Calculated properties

PBEsol run on MgBeZn2Se4 (space group I-42m, No. 121) finished: single-crystal elastic constant C13 = 51.46 GPa, single-crystal elastic constant C33 = 80.03 GPa, single-crystal elastic constant C44 = 38.25 GPa, ν_VRH = 0.309, longitudinal wave speed c_L in a polycrystal = 4.678 km s⁻¹, transverse elastic wave velocity in the polycrystal = 2.462 km s⁻¹
BEEF-vdW run on Sc6GeS5 (space group C2/m, No. 12) finished: electronic density of states near the Fermi level (within about 0.4 eV) = 0.479 states/eV per atom